Simulation summary

When LaNiSn2 (space group Cmcm) is calculated with DFT-r2SCAN, the cell volume V is 377.0 Å³ and the number of formula units Z is 4.
When villiaumite (sodium fluoride) is calculated with PBE+D3(BJ), the cell volume V (8 atoms) is 100.2 Å³.
We ran rev-vdW-DF2 on KNa$_{2}$H$_{3}$ (space group #164) and found that its cell volume V is 98.88 Å³ and its number of formula units Z is 1.
When Y$_{3}$VBe$_{2}$B$_{12}$ (space group #55) is calculated with DFT-r2SCAN, the cell volume V (Z = 4) is 698.4 Å³.
We ran DFT-PBE on NiCoB$_{2}$ (space group #119) and found that its cell volume V (16 atoms) is 127.4 Å³ and its volume per atom is 7.964 Å³.
When RbScSn$_{2}$O$_{6}$ (space group #12) is calculated with r2SCAN+rVV10, the cell volume V (40 atoms) is 596.8 Å³.
We ran DFT-r2SCAN on LiTa$_{3}$S$_{6}$ (space group #182) and found that its cell volume V is 379.2 Å³ and its number of formula units Z is 2.
When Tl$_{2}$Hg$_{2}$Te$_{3}$ (space group #166) is calculated with DFT-r2SCAN, the cell volume V (hexagonal axes) is 733.3 Å³ and the number of atoms in the cell is 21.
When inverse perovskite Ti$_{3}$InN is calculated with DFT-PBE, the cell volume V is 74.12 Å³, the number of atoms in the cell is 5 and the volume per atom is 14.82 Å³.
When Sr$_{2}$Pd$_{4}$Sb$_{3}$As (space group #115) is calculated with DFT-r2SCAN, the cell volume V is 226.6 Å³ and the number of formula units Z is 1.
We ran r2SCANh on K$_{2}$Zn$_{6}$O$_{7}$ (space group #136) and found that its cell volume V is 386.4 Å³, its number of formula units Z is 2 and its volume per atom is 12.88 Å³.
When V$_{3}$AgCu (space group #107) is calculated with DFT-PBEsol, the cell volume V is 133.8 Å³ and the number of atoms in the cell is 10.